Formula & Functional & Shear stiffness [GPa/nm] & Gap between the layers' outermost nuclei [Å] \\
\hline
bilayer of Fe$_{3}$S$_{4}$ & r2SCAN+rVV10 & 10.0 & 3.12 \\